Computed values

At the PBE+D3(BJ) level, NbSe2TaTe2 in Cm, no. 8 shows a volume of the unit cell of 279.8 Å³ and a number of formula units Z of 2.
At the DFT-r2SCAN level, C4HgO12Zn3 in R32, no. 155 shows a volume of the unit cell (hexagonal axes) of 613.8 Å³, a number of formula units Z of 3 and a volume per atom of 10.23 Å³.
At the r²SCAN+rVV10 level, AgAs2In3Te2 in P-4m2, no. 115 shows a volume of the unit cell of 245.4 Å³ and a number of formula units Z of 1.
At the DFT-r2SCAN level, CaHClF2 in P21/m shows a volume of the unit cell of 131.0 Å³ and a number of formula units Z of 2.